{"compound": "RhCuTe4", "space_group": "P2/m", "system": "+1.6% uniaxial strain along [100]", "method": "PBEsol+DMFT", "γ [mJ/(mol K²)]": 4.266}
{"compound": "ScTiRuCo", "space_group": "P4mm, No. 99", "method": "PBEsol+DMFT", "γ [mJ/(mol K²)]": 5.624}